First-principles data

| crystal | space group | functional | remark | result |
|---|---|---|---|---|
| C16H20CuN14 | P-1 | r2SCAN+rVV10 | - | calculated band gap 1.82 eV |
| Sc2Pd9Te | P4/mmm | DFT-r2SCAN | - | field gradient Vzz (Sc) 0.19 ×10²¹ V/m²; field gradient's asymmetry (Sc) 0.00; quadrupole coupling size (Sc) 1.00 MHz; highest NQR line (Sc) 0.215 MHz; field gradient Vzz (Te) 14.3 ×10²¹ V/m²; field gradient's asymmetry (Te) 0.00 |
| Fd-3m YNi2(110) on I-42d ZnSnSb2(110) | - | r2SCAN+rVV10 | this method failed a lab check: work of separation | work of separation 2.53 J/m² |
| V$_{12}$RuGe$_3$ | Pmmm | DFT-r2SCAN | - | nearest neighbours (V–V) 2.25 Å; nearest neighbours (V–Ge) 2.62 Å; nearest neighbours (V–Ru) 2.62 Å |